According to r2SCAN, Nb4Pt in C2/m has a theoretical Eg (with SOC) of 0.00 eV. At the r2SCAN level, Ca2Au3Ge in Pmm2 shows a theoretical Eg (with SOC) of 0.00 eV. At the HSE06 level, Ca2MgSbN in P4/mmm shows a theoretical Eg (with SOC) of 0.06 eV. At the r2SCAN level, Pd3PtAl3Ge in R3 shows a theoretical Eg (with SOC) of 0.00 eV. According to r2SCAN, Ti2IrIn in P4/mmm has a theoretical Eg (with SOC) of 0.00 eV. At the r2SCAN level, RhSnRuO6 in P42nm shows a theoretical Eg (with SOC) of 0.00 eV. According to HSE06, YbCdGe in P-62m has a theoretical Eg (with SOC) of 0.00 eV. According to HSE06, a random alloy of Mg0.733Ca0.267CN2 in R-3m has a theoretical Eg (with SOC) of 5.15 eV, a theoretical minimum direct band gap over the sampled k-points of 5.80 eV and a theoretical band gap bowing parameter of -0.10 eV.